Computed values

Ni(NH3)2Br2 (space group Imm2, no. 44) / r²SCAN+rVV10 / crystallographic density D_x: 2.86 g/cm3 / energy above the convex hull of competing phases: 47 meV/atom / E_coh: 3.38 eV/atom
GdCu2O4 (space group C2/c) / DFT-r2SCAN / heat of formation: -1.86 eV/atom
AlBNP (space group P3m1, no. 156), +1.6% isotropic strain within the (0001) plane / GW (G0W0@PBE) / calculated minimum direct energy gap: 2.313 eV
intermetallic Ce2Pt2In (space group P4/mbm, no. 127) / DFT-r2SCAN / net magnetic moment μ: 0.35 μB per atom
C7N (space group R-3m, no. 166) / DFT-r2SCAN / crystallographic density D_x: 2.28 g/cm3 / energy above the convex hull of competing phases: 123 meV/atom / E_coh: 7.14 eV/atom / total DOS at the Fermi energy: 0.06 per eV per atom
BeHfF6 (space group Fm-3m) / PBE0 / heat of formation: -3.63 eV/atom
ThAlSi2 (space group P-3m1) / DFT-r2SCAN / heat of formation: -0.47 eV/atom
intermetallic Lu2Ni2Zn15 (space group R-3m, no. 166) / DFT-PBEsol / full-QHA α_V/3 at 300 K (PBEsol): 21.0 ppm/°C / fraction of the positive thermal expansion canceled by negative-Grüneisen modes at 300 K (PBEsol): 0.0 % / PBEsol-calculated average linear TEC mismatch with a 21 × 10⁻⁶ K⁻¹ target at T = 300 K: 2.4 ppm/°C
GaAl2NP2 (space group P3m1) / WC (remark: doubtful: the gap is so narrow that the bands may be crossed or inverted) / calculated electronic band gap: 0.08 eV
wolframite InTaO4 / r²SCAN+U / crystallographic density D_x: 8.23 g/cm3 / energy above the convex hull of competing phases: -58 meV/atom
SrGe3Br6 (space group P3m1) / DFT-HSE06 / calculated direct band gap: 0.58 eV
PbCrO(BO3) (space group Pnma, no. 62) / r²SCAN+U / crystallographic density D_x: 6.49 g/cm3 / energy above the convex hull of competing phases: -28 meV/atom
NiCoSi2 (nickel cobalt silicide) (space group P4/mmm, no. 123) / DFT-PBEsol / lowest zone-centre optic mode frequency (negative when imaginary): 119.8 cm^-1
Co8O3(PO4)4Cl (space group P1) / r²SCAN+U / volume: 11.9 Å^3/atom
BaNpO3 (barium neptunium oxide) (space group Pm-3m, no. 221) / DFT-r2SCAN / crystallographic density D_x: 8.05 g/cm3
ordered Ga0.75Al0.25Se (space group P3m1, no. 156) / r²SCAN+rVV10 / net magnetic moment μ: 0.00 μB per atom
tetragonal HfO2, +0.8% isotropic strain within the (001) plane / DFT-PBEsol / average electronic part of the relative permittivity: 5.141; vs observed: unstrained HfO2 (phase not stated): electronic permittivity 4 (from refractive index squared)
Li2ZrN2 (lithium zirconium nitride) (space group P-3m1, no. 164), (0001) surface / r²SCAN+rVV10 / surface energy per unit area: 0.70 J/m²
cubic Sr2Si (space group Fm-3m, no. 225) / HSE06, of the electrons alone, at long wavelengths / linear birefringence: 0.000 / optical index n: 3.000
MgGeN2 (space group R3m, no. 160) / DFT-PBEsol (remark: doubtful: the gap is so narrow that the bands may be inverted) / average electron effective mass: 0.10 m₀
layered LiCoO2, -3% biaxial strain in (10-10), no Poisson relaxation / DFT-PBEsol / average electron effective mass: 1.54 m₀
CsSrH3 (cesium strontium hydride) (space group Pm-3m, no. 221) / r²SCAN with spin-orbit coupling, ΔSCF scaled to measurement / E_abs(Bi³⁺, A band): 2.64 eV
manganochromite (MnCr2O4) / r²SCAN+U / largest local moment: 4.02 Bohr magnetons / net magnetization: 0.15 T / magnetic energy difference ΔE = E_other − E_FM (lowest-energy other order): -25 meV per magnetic atom; vs observed: saturation moment per atom 0.171 μB (spinel, net moment below Curie temperature, conical spiral structure)
intermetallic LiCa2Pt3 (space group R-3m, no. 166) / rev-vdW-DF2 / heat of formation: -0.91 eV/atom
MoCl3 (molybdenum chloride) (space group R-3c, no. 167) / r²SCAN+U+rVV10 (remark: the magnetic order is undecided) / net magnetic moment μ: 0.75 μB per atom
MnTi3O6 (manganese titanium oxide) (space group P1, no. 1) / r²SCAN+U / crystallographic density D_x: 4.51 g/cm3 / energy above the convex hull of competing phases: 16 meV/atom
V3Ge2Si4 (space group I4/mmm) / DFT-r2SCAN / elastic shear modulus: 131 GPa / tensile modulus: 312 GPa
intermetallic Ta5NbRu6 (space group C2/m, no. 12), at 2 GPa / DFT-r2SCAN / maximum first-shell bond length around ruthenium: 3.219 angstrom / relative change in volume ΔV/V_0: -0.768 %
BP, doped with 10^19.2 cm⁻³ Be, grown at 1100 °C with anion share 0.5 / VASP (PBEsol with hybrid band edges) / log₁₀ of the valence-band hole concentration in cm⁻³: 19.10 / acceptor energy level: 0.0792 eV / solute supersaturation Δμ: 0.172 eV
NaLaSe2 (sodium lanthanum selenide) (space group R-3m, no. 166) / DFT-r2SCAN / high-frequency relative permittivity: 5.37
NaCu3O4 (sodium copper oxide) (space group P4/mmm, no. 123) / DFT-r2SCAN / largest local moment: 0.53 Bohr magnetons / net magnetization: 0.00 T / magnetic energy difference ΔE = E_other − E_FM (lowest-energy other order): -95 meV per magnetic atom
Bi2MoO6 (bismuth molybdenum oxide) (space group Cmce, no. 64) / DFT-r2SCAN / heat of formation: -1.69 eV/atom